{"compound": "orthorhombic BiLiMoO₆Sr", "space_group": "Pna2₁", "method": "derived from HSE06, and from the study of self-trapping (r2SCAN, with the carrier's self-interaction removed), with any spin-orbit correction", "theoretical band gap, with any spin-orbit shift, less the depth of the self-trapped electron's level [eV]": 1.77}
{"compound": "rhombohedral Mg₃O₆Te", "space_group": "R3̄", "method": "derived from HSE06, and from the study of self-trapping (r2SCAN, with the carrier's self-interaction removed), with any spin-orbit correction", "theoretical band gap, with any spin-orbit shift, less the depth of the self-trapped electron's level [eV]": 3.13}